First-principles data

When orthorhombic InAg7Mg2Sb2 (Cmmm) is calculated with DFT-r2SCAN, the volume-specific absorption cross-section σ_abs/V of a small sphere in H₂O (400–700 nm) is 16 μm²/μm³ and the volume-specific absorption cross-section σ_abs/V of a small sphere in H₂O (700–1350 nm) is 4.9 μm²/μm³.
We ran r2SCAN+rVV10 on monoclinic C18H19N (C2) and found that its conduction-band effective mass at 12° from the normal to the (001) plane is 8.1 m₀, its electron mass parallel to the b-axis is 8.4 m₀ and its electron effective mass at 12° from the a axis is 49 m₀.
When BaLaAgTe3 (P21/m) is calculated with r2SCAN+rVV10, the EFG Vzz (Ag) is 2.01 ×10²¹ V/m², the η of the EFG at Ag is 0.00, the EFG Vzz (Ba) is -2.52 ×10²¹ V/m², the η of the EFG at Ba is 0.60, the size of the Ba NMR quadrupolar coupling CQ is 14.4 MHz and the highest Ba NQR frequency is 7.62 MHz.
When Sr-åkermanite (MgSr2Si2O7) is calculated with r2SCAN+U ΔSCF, scaled to measurement, the est. first 4f-to-5d transition energy of Ce(III) in absorption is 3.74 eV.
When orthorhombic IrCa2O4 (Cmmm) is calculated with DFT-r2SCAN, the formation enthalpy is -2.25 eV/atom.
We ran r2SCAN with HSE06 band edges on Te(Sb) in monoclinic Sr2Sb2O2Se3 (C2/m) (remark: further charges may be stable; By its imaginary polar vibration the perfect crystal would distort at 0 K, and these numbers are for the undistorted form) and found that its zero-phonon line for electron capture in charge state +1 is 0.64 eV, its lattice relaxation energy for electron capture by the +1 charge state is 0.51 eV, its mean energy of the phonons coupled to electron capture by a center of charge +1 is 12 meV, its lower bound on the electron–phonon coupling strength (Huang–Rhys S) for electron capture at defect charge +1 is 44.1 and its classical energy barrier to non-radiative electron capture by the defect in charge state +1 is 0.01 eV.
We ran DFT-HSE06 on monoclinic ordered In0.5Al0.5S (Cm) and found that its calculated lowest direct bandgap is 1.551 eV.
We ran DFT-r2SCAN on orthorhombic IrRuO4 (Cmmm) (remark: the magnetic order is undecided) and found that its maximum local magnetic moment is 0.38 Bohr magnetons, its saturation magnetisation μ_0M_s is 0.04 T, its magnitude of the spin polarization at the Fermi level is 9 % and its energy gain of the FM state over the most stable alternative spin configuration is 1 meV per magnetic atom.
We ran r2SCAN+rVV10 with HSE06 band edges on I(Te) in tetragonal NaCsTe (P4/nmm) (optimal growth conditions for forming the defect) and found that its E_form at the VBM (q = +1) is -1.75 eV and its E_form at the VBM (q = 0) is 1.08 eV.
We ran HSE06 + spin-orbit coupling on Si0.625Ge0.375/Si0.3125Ge0.6875 on Ge(001) and found that its CBO (Si0.3125Ge0.6875 relative to Si0.625Ge0.375) is 0.307 eV, its VBO (Si0.625Ge0.375 relative to Si0.3125Ge0.6875) is -0.156 eV, its calculated bandgap of Si0.625Ge0.375 is 0.602 eV and its calculated bandgap of Si0.3125Ge0.6875 is 0.753 eV.
When tetragonal Al2GaFe3 (P4/mmm) (biaxially strained by -2.4% in the (001) plane) is calculated with DFT-r2SCAN (remark: doubtful: it relaxed to a cell whose proportions differ from the given one's by over 8%), the lowest q = 0 optical phonon frequency ν_opt (minus sign if imaginary) is -488.1 cm^-1.
When the (31-2) facet of monoclinic SiB4CP4 (Cm) is calculated with r2SCAN+rVV10 (remark: may be polar), the surface energy γ is 2.90 J/m^2.
We ran r2SCAN+rVV10 on the TiTe2/1L-HfS2 contact and found that its work per unit area to rigidly separate the interface is 0.242 J/m^2, its sheet-to-surface distance is 3.512 Å, its work function Φ of the contact is 5.019 eV and its ΔE_vac on adding the sheet is 0.163 eV.
We ran DD-RSH-CAM on V(F) in hexagonal BaZnBO3F (P-6) and found that its (+/-) level relative to the valence band maximum is 5.83 eV and its (+/-) level's depth below the conduction band minimum is 1.92 eV.
We ran DFT-r2SCAN on tetragonal Nb3Ge2 (P4/mbm) and found that its imaginary part of the dielectric constant due to interband transitions at 0.5 eV is 76, its imaginary part of the dielectric constant due to interband transitions at 0.75 eV is 46, its imaginary part of the dielectric constant due to interband transitions at 1 eV is 42, its imaginary part of the dielectric constant due to interband transitions at 1.25 eV is 34, its imaginary part of the dielectric constant due to interband transitions at 1.5 eV is 28 and its imaginary part of the dielectric constant due to interband transitions at 2 eV is 20.
We ran DFT (LDA) on cubic GaCu2Mg (Fm-3m) and found that its density of states N(E) averaged over approximately EF ± 0.2 eV is 0.203 states/eV per atom and its mean Fermi velocity ⟨vF⟩ is 12.48 10⁵ m/s.